Computed values

gallium molybdenum sulfide Ga<sub>2</sub>MoS<sub>2</sub> (space group P6<sub>3</sub>/mmc, No. 194)
functional: vdW-DF-cx
magnetic moment per formula unit: 0.00 μB